CdZn₄Se₄S (Imm2, No. 44) was studied in r2SCAN+rVV10, where its total magnetic moment per formula unit equals 0.00 μB.